Simulation summary

LuAl<sub>3</sub>C<sub>3</sub> (space group P6<sub>3</sub>/mmc) / PBEsol / conventional cell volume: 168.4 Å³ / number of formula units Z: 2
trigonal Se / r²SCAN+D3(BJ) / unit cell volume: 81.04 Å³ / number of atoms in the cell: 3
La<sub>4</sub>NiPd<sub>3</sub>Zn<sub>2</sub> (space group Cm) / PBEsol / unit cell volume (20 atoms): 429.0 Å³
PtInTe<sub>4</sub> (space group C2/m) / r²SCAN+rVV10 / volume of the conventional unit cell (12 atoms): 332.5 Å³
BaIBr (space group Pnma) / r²SCAN+rVV10 / unit-cell volume: 442.7 Å³ / number of formula units Z: 4
Ti<sub>3</sub>Ni<sub>3</sub>Ge<sub>2</sub>Si (space group P-6) / PBE / cell volume V (Z = 1): 124.0 Å³
WNbSSe<sub>3</sub> (space group P3m1) / PBE+D3(BJ) / unit cell volume: 119.0 Å³ / number of atoms in the cell: 6
Zn<sub>26</sub>SnTe<sub>27</sub> (space group F-43m) / r²SCAN+rVV10 / volume of the unit cell: 6188 Å³ / number of atoms in the cell: 216
Ba<sub>2</sub>Si (space group Pnma) / r²SCAN+rVV10 / unit cell volume: 453.0 Å³ / number of atoms in the cell: 12 / volume per atom: 37.75 Å³
Er<sub>2</sub>FeGa<sub>8</sub> (space group P4/mmm) / r2SCAN / volume of the unit cell: 193.8 Å³ / number of atoms in the cell: 11
Ir2BeAl (space group Fm-3m) / r2SCAN / unit cell volume (Z = 4): 195.4 Å³ / volume per atom: 12.21 Å³
Ba<sub>2</sub>InBiO<sub>6</sub> (space group Fm-3m) / vdW-DF2 / unit cell volume: 666.6 Å³ / number of atoms in the cell: 40
MgAl<sub>5</sub> (space group P2/m) / PBE / unit cell volume (Z = 1): 104.3 Å³
Ca<sub>4</sub>InGe (space group C2/c) / r2SCAN / unit cell volume (Z = 4): 751.9 Å³
RhGeAs (space group Pmn2<sub>1</sub>) / r2SCAN / unit cell volume (Z = 2): 101.5 Å³
YGe<sub>2</sub> (space group I4<sub>1</sub>/amd) / LDA / unit cell volume (12 atoms): 244.6 Å³
InNaO (space group P4/mmm) / SevenNet-l3i5 (machine-learned potential) / unit cell volume (Z = 1): 49.54 Å³ / volume per atom: 16.51 Å³
WRhPtNi (space group I-4m2) / r2SCAN / conventional cell volume (Z = 2): 109.6 Å³
Li<sub>3</sub>CrV<sub>2</sub>O<sub>6</sub> (space group C2/m) / r²SCAN+U / unit cell volume: 213.1 Å³ / number of atoms in the cell: 24
Mn<sub>13</sub>CoIr<sub>2</sub> (space group P4/mmm) / PBEsol (remark: doubtful) / volume of the conventional unit cell (16 atoms): 179.6 Å³ / volume per atom: 11.22 Å³
HfZr<sub>2</sub>S<sub>3</sub>Se<sub>3</sub> (space group P3m1) / r²SCAN+rVV10 / unit cell volume: 216.8 Å³ / number of formula units Z: 1 / volume per atom: 24.09 Å³
ErP (space group Fm-3m) / r2SCAN / volume of the conventional unit cell: 175.9 Å³ / number of atoms in the cell: 8 / volume per atom: 21.99 Å³
C<sub>7</sub>H<sub>6</sub>P<sub>2</sub> (space group P2<sub>1</sub>) / r²SCAN+D3(BJ) / unit cell volume: 349.8 Å³ / number of formula units Z: 2 / volume per atom: 11.66 Å³
ScZr3C (space group Pm-3m) / LDA / unit cell volume: 93.65 Å³ / number of atoms in the cell: 5
Co<sub>10</sub>Ni<sub>2</sub>BP<sub>11</sub> (space group Pm) / PBEsol / unit-cell volume: 261.4 Å³ / number of atoms in the cell: 24 / volume per atom: 10.89 Å³
CuNiSn<sub>4</sub> (space group P4/mmm) / r2SCAN / volume of the conventional unit cell (Z = 1): 126.6 Å³
HfZrTi<sub>2</sub>S<sub>8</sub> (space group P3m1) / r²SCAN+rVV10 / unit cell volume: 251.7 Å³ / number of formula units Z: 1
Zn<sub>7</sub>Se<sub>2</sub>Te<sub>5</sub> (space group R3m) / PBE / unit cell volume (hexagonal axes, 42 atoms): 1168 Å³ / volume per atom: 27.82 Å³
Zn2WMoN4 (space group P-6m2) / PBEsol / unit cell volume: 77.53 Å³ / number of formula units Z: 1
Co<sub>2</sub>TeSe (space group P-6m2) / r²SCAN+rVV10 / cell volume V: 273.1 Å³ / number of formula units Z: 4 / volume per atom: 17.07 Å³
Ta<sub>3</sub>Ir<sub>4</sub>Ti (space group P4/mmm) / MACE-MPA-0 (machine-learned potential) / cell volume V: 126.3 Å³ / number of formula units Z: 1
HfTi<sub>2</sub>CN<sub>2</sub> (space group Immm) / r2SCAN / unit cell volume (12 atoms): 126.0 Å³